First-principles data

Task: estimate the r²SCAN result for La2O2Te (I4/mmm).
Answer: mean phonon frequency (La) 132 cm-1, mean phonon frequency (O) 363 cm-1 and mean phonon frequency (Te) 83 cm-1

Q: What does r²SCAN give for Ru<sub>3</sub>Sc<sub>3</sub>BP<sub>2</sub> (P-62m, #189)?
A: The electrons per atom (filled shells, Sc 3d) is 1.9, the band centre from the Fermi level (filled shells, Sc 3d) is -2.79 eV, the electrons per atom (filled shells, Ru 4d) is 7.3, the band centre from the Fermi level (filled shells, Ru 4d) is -2.62 eV, the electrons per atom (filled shells, B 2p) is 2.5 and the band centre from the Fermi level (filled shells, B 2p) is -3.72 eV.

Task: estimate the r²SCAN result for AlZnAsSe (R3m, #160).
Answer: refractive indices for light polarised (across c) 2.694 and refractive indices for light polarised (along c) 2.717

Q: What does r2SCAN+rVV10 give for PuTlLiCl<sub>6</sub> (P-31c, #163)?
A: The magnetic moment is 0.44 μB per atom.